Simulation summary

F-43m GaAs(111)B grown on P63/mmc SrIn2P2(0001) by r²SCAN+rVV10 with HSE06 band edges → valence offset (film less substrate) -0.193 eV, conduction offset (film less substrate) 0.111 eV
F-43m ScNiBi(110) grown on P21/c SrBiO3(10-1) by r²SCAN+rVV10 with HSE06 band edges → valence offset (film less substrate) 0.876 eV, conduction offset (film less substrate) -0.00998 eV
Fm-3m BaSe(100) grown on R-3m Ba3P2O8(0001) by r²SCAN+rVV10 with HSE06 band edges → valence offset (film less substrate) 1.79 eV, conduction offset (film less substrate) -2.60 eV
Fm-3m BaO(100) grown on R-3 BiI3(0001) by r²SCAN+rVV10 with HSE06 band edges → valence offset (film less substrate) 1.75 eV
P63/mmc K3Sb(0001) on P42/mnm TiO2(101) by r²SCAN+rVV10 with HSE06 band edges → valence offset (film less substrate) 2.62 eV, conduction offset (film less substrate) 0.119 eV
Pm-3m BaSnO3(100) grown on P-3m1 La2O3(0001) by r²SCAN+rVV10 with HSE06 band edges → valence offset (film less substrate) -0.85 eV, conduction offset (film less substrate) -3.53 eV
Fm-3m KBr(100) grown on Pm-3m Na3OCl(100) by r²SCAN+rVV10 with HSE06 band edges → valence offset (film less substrate) -1.78 eV, conduction offset (film less substrate) 0.0780 eV
C2/m Al2O3(100) on F-43m TiCoSb(100) by r²SCAN+rVV10 with HSE06 band edges → valence offset (film less substrate) -3.45 eV, conduction offset (film less substrate) 1.79 eV
P-4m2 Si3Ge(112) [diamond structure (110)] grown on P-4m2 AlGaAs2(112) [zincblende (110)] by r²SCAN+rVV10 with HSE06 band edges → valence offset (film less substrate) 0.332 eV, conduction offset (film less substrate) -0.593 eV
Fm-3m CaF2(111) grown on I4/mmm BaO2(110), lattice match 3 by r²SCAN+rVV10 with HSE06 band edges → valence offset (film less substrate) -3.97 eV, conduction offset (film less substrate) 1.66 eV
Ia-3 Sc2O3(110) grown on Pm-3m CsPbF3(110) by r²SCAN+rVV10 with HSE06 band edges → valence offset (film less substrate) -1.58 eV
P63/mmc LiNbO2(0001) grown on I4/mmm Ba2HfS4(001) by r²SCAN+rVV10 with HSE06 band edges → valence offset (film less substrate) 1.99 eV, conduction offset (film less substrate) 2.73 eV